Calculations on stannite CZGeSe with PET-MAD-S 1.6 (machine-learned potential) yield a cell volume V (Z = 2) of 349.5 Å³.